PBEsol gives orthorhombic Al2InPb2PtSr3 (Amm2) an enthalpy of formation of -0.5 eV atom⁻¹. r2SCAN predicts that tetragonal GePt5Si (P4/mmm) has an enthalpy of formation of -0.5 eV atom⁻¹. r2SCAN gives monoclinic Al2GaIn2P3Sb2 (Cm) an enthalpy of formation of -0.4 eV atom⁻¹. r2SCAN gives triclinic Au3Br6MnO18 (P-1) an enthalpy of formation of 0.1 eV atom⁻¹. HSE06 gives monoclinic CsGdSSe (P2/m) an enthalpy of formation of -1.9 eV atom⁻¹. r²SCAN+U+rVV10 predicts that trigonal Br6Ca2Mn (P-31m) has an enthalpy of formation of -1.9 eV atom⁻¹. r2SCAN predicts that LaF (P4/nmm) has an enthalpy of formation of -2.8 eV atom⁻¹. WC predicts that trigonal As2AuPt (P-3m1) has an enthalpy of formation of -0.1 eV atom⁻¹. r2SCAN predicts that rhombohedral F3PS4Sn3 (R3) has an enthalpy of formation of -1.2 eV atom⁻¹. r²SCAN+U gives rhombohedral Co3CuMg2O8 (R3m) an enthalpy of formation of -1.6 eV atom⁻¹. r²SCAN+U predicts that YMn3(BO3)4 (R3) has an enthalpy of formation of -2.6 eV atom⁻¹. PBEsol predicts that tetragonal O5Sc2Sr3Te (P4/mmm) has an enthalpy of formation of -3.0 eV atom⁻¹. r²SCAN+rVV10 gives triclinic C10H12CoN2O8P2 (P-1) an enthalpy of formation of -0.7 eV atom⁻¹. r2SCAN gives B2 AuY an enthalpy of formation of -0.9 eV atom⁻¹. r2SCAN gives rhombohedral HfO6Pb2Zr (R3) an enthalpy of formation of -2.7 eV atom⁻¹. r²SCAN+rVV10 predicts that rhombohedral Cu3STaTe3 (R3m) has an enthalpy of formation of -0.4 eV atom⁻¹. r2SCAN gives rhombohedral Pd2PtSc4 (R-3m) an enthalpy of formation of -0.9 eV atom⁻¹. r2SCAN gives cubic Co6SbSc12 (Im-3) an enthalpy of formation of -0.3 eV atom⁻¹. r²SCAN+rVV10 gives leiteite As2O4Zn an enthalpy of formation of -1.4 eV atom⁻¹. r²SCANh predicts that tetragonal CuIr4Li5Sc4Sn5W (I-4) has an enthalpy of formation of -0.7 eV atom⁻¹. r²SCAN+U predicts that monoclinic Sr(VO)2(PO4)2·4H2O (Cc) has an enthalpy of formation of -2.0 eV atom⁻¹. r2SCAN gives tetragonal Ir5NiRh4 (P4/mmm) an enthalpy of formation of 0.0 eV atom⁻¹. r2SCAN gives tetragonal PSc4Se3 (I4/mmm) an enthalpy of formation of -1.8 eV atom⁻¹. r2SCAN gives Nb5GaGe2 (I4/mcm) an enthalpy of formation of -0.5 eV atom⁻¹.